{"compound": "magnesium-doped GaP (dopant concentration 5×10¹⁶/cm³, strain +0.52%)", "method": "VASP (r²SCAN)", "remark": "the next with an even envelope", "spacing to the next energy level [meV]": 30.0}